Calculated properties

Within r2SCAN+U, La4MgTi3O12 (lanthanum magnesium titanium oxide) (#2) is found to have an elastic constant (C11) of 284 GPa, an elastic constant (C12) of 119 GPa, an elastic constant (C13) of 126 GPa, an elastic constant (C22) of 210 GPa, an elastic constant (C23) of 106 GPa and an elastic constant (C33) of 279 GPa.

Within DFT-r2SCAN, VFeCoIr (Pmmm) is found to have an elastic constant (C11) of 291 GPa, an elastic constant (C12) of 186 GPa, an elastic constant (C13) of 168 GPa, an elastic constant (C22) of 306 GPa, an elastic constant (C23) of 139 GPa and an elastic constant (C33) of 284 GPa.